Formula	Space group	System	Method	Remark	Result
amorphous Fe48Y19Co17Ga16	-	-	r2SCAN	a learned potential made the glass	harmonic heat capacity at 100 K 0.241 J g⁻¹ K⁻¹; harmonic heat capacity at 150 K 0.305 J g⁻¹ K⁻¹; harmonic heat capacity at 200 K 0.336 J g⁻¹ K⁻¹; harmonic heat capacity at 250 K 0.352 J g⁻¹ K⁻¹; harmonic heat capacity at 300 K 0.361 J g⁻¹ K⁻¹; harmonic heat capacity at 400 K 0.371 J g⁻¹ K⁻¹
monoclinic ZrO2	P21/c	Ge on Zr's site next to N on O's site	HSE06	-	binding energy E_b (E_F at midgap, energy cost of separating the pair) 0.41 eV; binding energy E_b (E_F at the CBM, energy cost of separating the pair) -0.59 eV; binding energy E_b (neutral defects, energy cost of separating the pair) 0.74 eV
Y4Ta2Ge3C3	C2/c	-	r2SCAN	-	ΔE_f -0.73 eV per atom
FePtP6	C2/m, #12	-	BEEF-vdW	-	crystallographic density D_x 5.76 g/cm^3; energy above the lowest-energy combination of other phases 3 meV per atom; density of states at the Fermi level 0.02 per eV per atom
Mg2Al4Ti2SO11	P1, #1	far pair	HSE06	-	calculated largest eigenvalue gap in the neighborhood of the Fermi level 3.821 eV; calculated ε(lowest unoccupied) − ε(highest occupied) 3.821 eV; pair interaction energy (negative = attractive) -0.302 eV
SrLa2S2F4	I4/mmm, #139	V_La, in the growth that favours it most	r²SCAN with HSE06 band edges	-	formation energy with the Fermi level at midgap 2.34 eV
Ag2Au5Ga	Pbam	-	HSE06	-	calculated electronic band gap 0.00 eV
cubic GdNiSb	-	at 600 K	r2SCAN	-	phonon frequency below which 50% of the heat is carried for a grain size of 100 nm 81 cm-1; phonon frequency below which 90% of the heat is carried for a grain size of 100 nm 137 cm-1
C14H18Cu2N2O14(1-10) surface	P-1, #2	terminated by O (out of CO) over H (out of 3 H), a half layer of H, a half layer of O, a half layer of C, a half layer of O, a half layer of H, 2 H (out of 3 H), CO, C (out of CO) and C2H2, from the bulk band edges	r²SCAN+rVV10	-	surface electron affinity (EA) 5.24 eV
Cu2ZnGeSeSTe2	Cm, #8	-	PBEsol	-	lowest zone-center optical phonon frequency (negative if imaginary) 53.90 cm-1
TaVS6	Pm, #6	double counting: fixed, bands: pbesol, kelvin: 600	PBEsol+DMFT at 600 K with a fixed double counting	-	spectral weight on magnetic ions normalised to the total at the poorer edge of the DMFT energy gap, assigned 0 if there is no gap or a broad band sets it 0.00 %
Li3Zr12O8N8	P2/m, #10	-	r2SCAN	-	crystallographic density D_x 6.12 g/cm^3; energy above the lowest-energy combination of other phases 89 meV per atom; cohesive energy per atom 6.75 eV per atom; density of states at the Fermi level 0.27 per eV per atom